Calculated properties

We ran r2SCAN+rVV10 on InReS₃ in P1̄ and found that its unit-cell volume is 435.6 Å³ and its number of atoms in the cell is 20.
We ran r2SCAN on CdMg₂Se₃TeZn in Cm and found that its unit-cell volume is 883.3 Å³ and its number of formula units Z is 4.